First-principles data

Task: estimate the r2SCAN meta-GGA result for the (10-10) face of pentatitanium trisilicide (P6<sub>3</sub>/mcm) (outermost layer Si, subsurface Ti).
Answer: E<sub>vac</sub> − E<sub>F</sub> 4.59 eV
When Ti5Si3 (P63/mcm) is measured, the work function is 3.71 eV.

Q: What does DFT (PBEsol) give for tetragonal caesium superoxide?
A: The lattice parameter a is 4.325 Å and the unit-cell edge length c is 7.172 Å.
Experimentally, CsO2 (I4/mmm) has a = 6.29 Å (CaC2 type, larger face-centred tetragonal cell).

Q: What does HISS give for the (110) surface of YRhPdIn (F-43m) (7.0 Å film)?
A: The near-Fermi-level density of states (DOS, window half-width ≈ 0.2 eV) is 0.540 states/eV per atom.

Task: estimate the r2SCAN meta-GGA result for InSn<sub>4</sub>Bi (C2/m).
Answer: Im ε<sub>inter</sub> at ħω = 3 eV 11 and Im ε<sub>inter</sub> at ħω = 5 eV 2.3

Q: What does r2SCAN meta-GGA give for TiW (Amm2)?
A: The shear modulus G is 74.1 GPa, the Young's modulus E is 198 GPa, the Poisson's ratio (μ) is 0.34, the density is 12 g/cm^3 and the Ranganathan–Ostoja-Starzewski anisotropy index is 0.03.

Q: What does HSE06+D3 give for an ultrathin sheet of ordered InSe<sub>0.5</sub>S<sub>0.5</sub> (Pmn2<sub>1</sub>) (3-layer)?
A: The calculated min. direct gap is 1.817 eV.

Task: estimate the r²SCAN+rVV10 result for GdAg<sub>12</sub>Cd<sub>12</sub>Ga<sub>11</sub>Te<sub>36</sub> (Cm).
Answer: volume per atom 31.8 Å³/atom

Q: What does r²SCAN+U shifted to the HSE06 gap give for Rb<sub>2</sub>NaMnF<sub>6</sub> (I4/mmm)?
A: The long-wavelength limit of the optical refractive index n<sub>∞</sub> is 1.48, the high-frequency dielectric constant is 2.18, the refractive index at a wavelength of 589 nm is 1.49, the long-wavelength birefringence is 0.050, the optical anisotropy Δn (589 nm) is 0.053 and the V-number is 61.

Task: estimate the r2SCAN meta-GGA result for TaRh (P4/mmm).
Answer: near-Fermi-level density of states (DOS, window half-width ≈ 0.2 eV) 0.717 states/eV per atom and Fermi-surface average of v<sub>F</sub> 6.582 10⁵ m/s

Q: What does r2SCAN meta-GGA give for Cu2MnTi3Se8 (R-3m)?
A: The bulk elastic modulus is 76 GPa.

Q: What does r2SCAN meta-GGA give for YbRuIrSi<sub>2</sub> (I-4m2)?
A: The asymmetry parameter η of the Ru EFG tensor is 0.00, the V<sub>zz</sub> at the Si nucleus is 1.39 ×10²¹ V/m² and the asymmetry parameter η of the Si EFG tensor is 0.53.

Task: estimate the r²SCAN with HSE06 band edges result for a calcium interstitial in wollastonite-2M (monocalcium silicate) (optimal growth conditions for forming the defect) (remark: further charges may be stable).
Answer: defect formation energy ΔH<sub>D</sub>,q (q = +2, E<sub>F</sub> = E<sub>V</sub>) -6.09 eV and defect formation energy ΔH<sub>D</sub>,q (q = 0, E<sub>F</sub> = E<sub>V</sub>) 5.71 eV

Q: What does HSE06 hybrid DFT give for Tl<sub>3</sub>Bi<sub>2</sub>MnTe<sub>6</sub> (C2/m)?
A: The calculated E<sub>gap</sub> is 0.00 eV.

Task: estimate the r²SCAN, with independent particles result for BaTlPb<sub>2</sub> (P4/mmm).
Answer: thin-film extinction coefficient (k) at λ = 365 nm 2.52 and Re(ñ) of the film at 365 nm 0.76

Q: What does r²SCAN+rVV10 give for KCuScSe<sub>3</sub> (P2<sub>1</sub>/m)?
A: The absolute value of the nuclear quadrupole coupling constant of copper is 25.4 MHz, the highest-frequency Cu NQR line is 14.4 MHz, the V<sub>zz</sub> at the Sc nucleus is 1.14 ×10²¹ V/m², the asymmetry parameter η of the Sc EFG tensor is 0.64, the absolute value of the nuclear quadrupole coupling constant of scandium is 6.08 MHz and the highest-frequency Sc NQR line is 1.25 MHz.

Task: estimate the r²SCAN shifted to the HSE06 gap result for Mg2V2O7 (C2/m).
Answer: RI (λ = 589 nm, ⊥ ab plane) 2.13, index of refraction for a-polarized light (589 nm) 2.14 and refractive index at 589 nm for light polarized along b 2.14